DFT results

We ran r2SCAN+rVV10 with HSE06 band edges on N on Se's site in Cu2InGaTe2Se2 [C2] (in the growth that favours it most) and found that its formation energy with Fermi level in mid gap is 2.14 eV. When monoclinic La₃ONSe₂ [C2/m] is calculated with r2SCAN shifted to the HSE06 gap, the onset of direct absorption at 1 per μm is 3.01 eV, the calculated onset above band gap is 0.32 eV, the onset of direct absorption at 10 per μm is 3.48 eV, the direct absorption at 589 nm is 0.00 per μm and the efficiency of an ideal solar cell 0.5 μm thick by direct absorption is 4.0 %. We ran r2SCAN on LaPdGe [P-6m2] and found that its energy of formation is -1.0 eV/atom. When rhombohedral ordered Al₀.₅Ga₀.₅N [R3̄m] is calculated with PBEsol, the calculated band gap is 2.3 eV. We ran r2SCAN shifted to the HSE06 gap on Na2PaUO6 [P21/c] and found that its refractive index at long wavelengths is 1.93, its electronic permittivity is 3.73, its refractive index at 589 nm is 1.97, its birefringence at long wavelengths is 0.004, its birefringence at 589 nm is 0.004 and its Abbe number is 39. When cubic Ba₂MnZrO₆ [Fm3̄m] is calculated with r2SCAN+U, the nearest neighbours (Mn–O) is 1.94 Å, the nearest neighbours (Zr–O) is 2.10 Å and the nearest neighbours (Ba–O) is 2.86 Å. When tetragonal LiAgIn₂Se₄ [I4̄] is calculated with r2SCAN+rVV10, the elastic constant (C11) is 53.0 GPa, the elastic constant (C12) is 36.7 GPa, the elastic constant (C13) is 38.6 GPa, the elastic constant (C33) is 54.4 GPa, the elastic constant (C44) is 20.2 GPa and the elastic constant (C66) is 18.9 GPa. When rhombohedral SnTa(PO₄)₃ [R3c] is calculated with r2SCAN, the electron density of states mass is 5.6 m_e, the effective density of conduction states at 300 K is 3.3e+20 per cm³, the distance to the next conduction band is 0.03 eV, the hole mass is 5.1 m_e, the hole density of states mass is 3.9 m_e and the effective density of valence states at 300 K is 1.9e+20 per cm³.